Calculated properties

Ca2YN2 (space group R-3m) by r2SCAN+rVV10 → width of the clear window above the lowest plasmon 0.71 eV, width of the hyperbolic range of photon energy 0.82 eV, chroma C* 6, lightness L* 56, redness a* -5, yellowness b* -3
Y6TaO12 (space group R-3) by r2SCAN+rVV10 → width of the clear window above the lowest plasmon 0.00 eV, width of the hyperbolic range of photon energy 0.00 eV, chroma C* 4, lightness L* 35, redness a* -1, yellowness b* -4
La2LuTh4N7 (space group P1) by DFT (r2SCAN) → width of the clear window above the lowest plasmon 0.34 eV, width of the hyperbolic range of photon energy 0.00 eV, chroma C* 36, lightness L* 37, redness a* 33, yellowness b* -15
ZnSc8Hf3Zr4N16 (space group R-3m) by DFT (r2SCAN) → width of the clear window above the lowest plasmon 0.39 eV, width of the hyperbolic range of photon energy 0.00 eV, chroma C* 55, lightness L* 47, redness a* 55, yellowness b* 4